First-principles data

trigonal Cl6 Cu1 Tl2 V1 in P3̄m1; r2SCAN+U+rVV10; energy above the ground-state hull: 8 meV per atom; crystal density: 5.18 g/cm³; formation energy with SOC: -1.163 eV atom⁻¹
tetragonal Na1 Rb1 S1 in P4/nmm; r2SCAN+rVV10; energy above the ground-state hull: 0.0 meV per atom; cohesive energy Ec: 2.98 eV atom⁻¹; crystal density: 2.86 g/cm³
monoclinic O9 P2 Te2 in Cc; r2SCAN; energy above the ground-state hull: 0.0 meV per atom; cohesive energy Ec: 4.59 eV atom⁻¹; crystal density: 4.46 g/cm³; formation energy with SOC: -1.742 eV atom⁻¹ [observed: formation enthalpy -2264.4 kJ/mol, or -1.8053 eV/atom (298 K)]
monoclinic Ce1 Cs1 F1 S2 in P2₁/m; r2SCAN+rVV10; energy above the ground-state hull: 56 meV per atom; cohesive energy Ec: 4.88 eV atom⁻¹; crystal density: 3.98 g/cm³
AgCu3F7 in C2/m; r2SCAN+U; energy above the ground-state hull: 73 meV per atom; crystal density: 5.30 g/cm³
tetragonal Ca1 H1 Na2 Sb1 in P4/mmm; r2SCAN; energy above the ground-state hull: 20 meV per atom; cohesive energy Ec: 2.53 eV atom⁻¹; crystal density: 3.21 g/cm³; formation energy with SOC: -0.708 eV atom⁻¹
rhombohedral Rb3 Sc3 Te8 Th1 in R3̄m; r2SCAN+rVV10; energy above the ground-state hull: 7 meV per atom; cohesive energy Ec: 4.23 eV atom⁻¹; crystal density: 5.00 g/cm³; formation energy with SOC: -1.455 eV atom⁻¹
orthorhombic Li1 S3 Tl1 U1 in Cmcm; r2SCAN; energy above the ground-state hull: 10 meV per atom; cohesive energy Ec: 4.42 eV atom⁻¹; crystal density: 6.08 g/cm³; formation energy with SOC: -1.396 eV atom⁻¹
LiHfPtIn in F-43m; r2SCAN; energy above the ground-state hull: 0.0 meV per atom; cohesive energy Ec: 4.83 eV atom⁻¹; crystal density: 12.14 g/cm³; formation energy with SOC: -0.828 eV atom⁻¹
tetragonal Cd1 Mg3 Y4 in P4/mmm; r2SCAN; energy above the ground-state hull: 2 meV per atom; cohesive energy Ec: 3.02 eV atom⁻¹; crystal density: 4.11 g/cm³
monoclinic Ba4 Ir1 Sr1 in C2/m; r2SCAN; energy above the ground-state hull: 77 meV per atom; cohesive energy Ec: 2.96 eV atom⁻¹; crystal density: 4.40 g/cm³; formation energy with SOC: -0.099 eV atom⁻¹
cubic Ni1 O6 Sr2 Zr1 in Fm3̄m; r2SCAN+U; energy above the ground-state hull: 53 meV per atom; crystal density: 5.80 g/cm³